Calculated properties

According to DFT-LDA, Hf3N4 (R-3m) has a unit-cell volume (hexagonal axes) of 240.4 Å³ and a number of atoms in the cell of 21. At the optB86b-vdW level, W3Mo2 (R-3m) shows a unit cell volume (hexagonal axes, 15 atoms) of 235.9 Å³. At the DFT (r2SCAN) level, Mo6SbS8 (R-3) shows a unit-cell volume (hexagonal axes, Z = 3) of 831.6 Å³. According to DFT (PBEsol), VTaAl6 (P4/mmm) has a cell volume (Z = 1) of 120.1 Å³. At the DFT (r2SCAN) level, TiCu2Ga (P4/mmm) shows a volume of the unit cell of 54.61 Å³, a number of atoms in the cell of 4 and a volume per atom of 13.65 Å³. According to r2SCAN+rVV10, InAlS3 (P61) has a conventional cell volume of 696.6 Å³, a number of formula units Z of 6 and a volume per atom of 23.22 Å³. According to DFT (PBEsol), In3GaAs2Sb2 (Pmm2) has a volume of the conventional unit cell of 238.9 Å³, a number of atoms in the cell of 8 and a volume per atom of 29.87 Å³. According to r2SCAN+rVV10, MgTi2N2Cl4 (C2/m) has a cell volume (Z = 2) of 365.8 Å³.